Computed values

HSEsol gives HgBeS2 (space group I-42d, tetragonal) a volume of the conventional unit cell of 297.9 Å³ and a number of atoms in the cell of 16.
PET-OMAD-S+D3(BJ) (machine-learned potential) gives TaAs2 (space group C2/m) a volume of the conventional unit cell of 204.8 Å³, a number of formula units Z of 4 and a volume per atom of 17.07 Å³.
r²SCAN gives YLu3Sc4In4O2 (space group Amm2, orthorhombic) a volume of the conventional unit cell (28 atoms) of 611.7 Å³.
r²SCAN predicts that orthorhombic MnCoSi (space group Pnma, orthorhombic) has a volume of the conventional unit cell (12 atoms) of 144.1 Å³.
HSE06 predicts that V2Ru (space group P-3m1, trigonal) has a volume of the conventional unit cell (Z = 2) of 77.89 Å³.
LDA predicts that Y3SnAs4 (space group Pm-3m, cubic) has a volume of the conventional unit cell of 186.4 Å³ and a number of formula units Z of 1.
PBEsol predicts that Pt4AuCu (space group P4/mmm, tetragonal) has a volume of the conventional unit cell of 88.47 Å³, a number of atoms in the cell of 6 and a volume per atom of 14.74 Å³.
SCAN+rVV10 predicts that PtZn3 (space group P4/mmm, tetragonal) has a volume of the conventional unit cell of 55.56 Å³ and a number of formula units Z of 1.
PET-OMAD-S (machine-learned potential) gives In2Ga2P3Bi (space group Cmm2, orthorhombic) a volume of the conventional unit cell (Z = 2) of 403.9 Å³.
PBEsol gives InGaS2 (space group C2/c, monoclinic) a volume of the conventional unit cell of 372.3 Å³ and a number of formula units Z of 4.
LDA gives Mg3ZnS4 (space group Cm, monoclinic) a volume of the conventional unit cell (16 atoms) of 343.4 Å³.
r²SCANh predicts that BaHgO2 (space group P-31m, trigonal) has a volume of the conventional unit cell of 256.6 Å³ and a number of atoms in the cell of 12.